Calculated properties

r2SCAN with spin–orbit coupling run on CdGa2SnAs4 (space group I-42m), electrons (remark: The undoped crystal's own electrons and holes change the coefficient by 10 μV/K or more up to 10¹⁸ per cm³ at 600 K and up to 10¹⁸ at 900 K, and the second set's often at heavier doping and lower temperature too. Those values hang on the gap, and on giving electrons and holes the same relaxation time. r2SCAN usually makes a gap too narrow. HSE06 gives these bands a gap of 0.57 eV) finished: highest power factor over relaxation time (300 K) = 0.56 ×10¹⁰ W/(m K² s), highest power factor over relaxation time (600 K) = 2.3 ×10¹⁰ W/(m K² s), highest power factor over relaxation time (900 K) = 7.1 ×10¹⁰ W/(m K² s)